Simulation summary

r2SCAN+U gives the cobalt aluminum oxide CoAl₂O₄ (P3m1) a hole effective density of states (Nv) at 300 K of 4.4e+20 per cm³, a splitting between the top valence band and the next same-spin band of 0.21 eV and an E_VBM − E_VBM(opposite spin) of 0.42 eV.

HSE06, corrected for spin-orbit coupling gives BaSn5 (P6/mmm) a ΔEf of -0.28 eV per atom.

r2SCAN with HSE06's shift gives a-La₁₅Hf₁₂.₄Al₁₀.₁O₆₂.₅ (remark: a learned potential made the glass) a calculated Tauc gap energy ET of 5.554 eV and an index of refraction at 633 nm of 1.977.

r2SCAN with HSE06 band edges gives a vacancy on the O sublattice (V_{O}) in ordered Mg₀.₅Zn₀.₅O (P3m1) (under growth conditions most conducive to the defect, on the 1a site at (0, 0, 0.61)) (remark: further charges may be stable) a formation energy with the Fermi level at midgap of 0.93 eV.